At the SevenNet-0 (machine-learned potential) level, rhombohedral CoCr2SnO6 [R3] shows a conventional cell volume (hexagonal axes, Z = 3) of 328.7 Å³. At the r2SCAN+rVV10 level, orthorhombic KAuO2 [Pmmm] shows a conventional cell volume (Z = 1) of 61.52 Å³ and a volume per atom of 15.38 Å³. At the OFR2 level, tetragonal LaTa2Ru3 [P4/mmm] shows a conventional cell volume of 105.9 Å³ and a number of atoms in the cell of 6. According to r²SCAN, tetragonal Zr5Rh4Cu [P4/mmm] has a conventional cell volume of 175.7 Å³, a number of atoms in the cell of 10 and a volume per atom of 17.57 Å³. At the vdW-DF-C09 level, hexagonal Li3Bi [P6_3/mmc] shows a conventional cell volume (Z = 2) of 170.0 Å³ and a volume per atom of 21.25 Å³. According to rVV10, C28H10F8Se4 [P21/c] has a conventional cell volume (100 atoms) of 1168 Å³. At the N12 level, monoclinic TaNb3Co2Si4 [C2] shows a conventional cell volume of 280.5 Å³ and a number of formula units Z of 2. According to SevenNet-0 (machine-learned potential), Sb2Hf2O7 [Fd-3m] has a conventional cell volume of 1197 Å³ and a number of atoms in the cell of 88.